First-principles data

I2K2Rb2S [I4/mmm] by r2SCAN+rVV10 → hole mass (in the ab plane) 1.1 m_e
Ba3Cr2O9Sb [Ama2] by r2SCAN+U → mean Bader charge (Ba) 1.60 e, mean Bader charge (Cr) 1.94 e, mean Bader charge (Sb) 3.07 e, mean Bader charge (O) -1.31 e
distorted infinite-layer CaFeO2, (001) facet, Ca-terminated, with 2 O beneath by r2SCAN+U → empty surface states below conduction bottom 0.68 eV, tensile surface stress averaged over directions -0.9 N/m
Cu3(CO3)2(OH)2 [P2_1/c] by DFT-r2SCAN → shear modulus 23.7 GPa, Young's modulus 61.4 GPa, Poisson ratio 0.30, density 3.76 g/cm³, hydrostatic bulk modulus 43.2 GPa, universal anisotropy index 1.6; vs observed: density 3.77 g/cm³ (azurite)
AlCaZn, (100)-oriented film, about 9 Å thick (on the ordered crystal's own axes), with Ga for the outermost Al by DFT-HSE06 → computed band gap 0.0 eV
cinnabar-type HgSe [P3_221], at 1 GPa by rev-vdW-DF2 → electron effective mass 1.47 electron masses; vs observed: HgSe (zinc blende, F-43m) at ambient pressure: electron mass 0.03 m_e
FeLa2LiO6 [R-3] by DFT-HSE06 (remark: not the ground state) → lattice constant a 5.448 Å, lattice constant c 13.05 Å, density 6.483 g/cm³, mean distance to the nearest neighbour 1.974 Å, shortest distance from O to its first shell of neighbours 1.831 Å, longest distance from O to its first shell of neighbours 2.035 Å
Ga6Sm [P4/nbm] by DFT-r2SCAN → plasma frequency 4.32 eV, rms Fermi velocity 10.7 ×10⁵ m/s, resistivity times mean free path 29.6 ×10⁻¹⁶ Ω m², lowest plasma frequency 2.57 eV, highest plasma frequency 4.97 eV, resistivity times mean free path along best axis 23.1 ×10⁻¹⁶ Ω m²
CoFe6Ni2Y3 [R-3m] by r2SCAN + spin-orbit coupling → magnetic anisotropy constant -0.96 MJ/m³, magnetic anisotropy energy -0.12 meV per magnetic atom, spin magnetisation 1.00 T
Br4CuZn [I-4] by r2SCAN+rVV10 shifted to the HSE06 gap → refractive index at long wavelengths 2.02, electronic permittivity 4.08, refractive index at 589 nm 2.44, birefringence at long wavelengths 0.186, birefringence at 589 nm 0.089, onset of direct absorption at 1 per μm 2.00 eV
I4/mmm Ba2HfS4(110) on P63/mmc WS2(0001) by r2SCAN+rVV10 → work of separation 0.22 J/m², shortest distance across 3.16 Å, interface dipole 0.15 eV
AsLiO6Te [P-31c] by DFT-r2SCAN → field gradient Vzz (Li) -0.011 ×10²¹ V/m², field gradient's asymmetry (Li) 0.00, quadrupole coupling size (Li) 0.011 MHz, highest NQR line (Li) 0.005 MHz, field gradient Vzz (As) 1.96 ×10²¹ V/m², field gradient's asymmetry (As) 0.00
Hf2SnS6 [P-31m], sheet, 3 layers by r2SCAN+D3(BJ) → cleavage energy 0.3 J/m²
AlAu2GaSr [P4/nmm] by DFT-r2SCAN → states at Fermi level with spin-orbit coupling 0.45 per eV per atom
P2Rh5Sc2 [P4/mmm], (001) facet, terminated by half a plane of Sc, with P beneath by DFT-r2SCAN → outer atoms move out from slab middle (Sc) -0.53 Å
Li3LuS3 [R-3] by r2SCAN + spin-orbit coupling → r2SCAN gap with the coupling 3.50 eV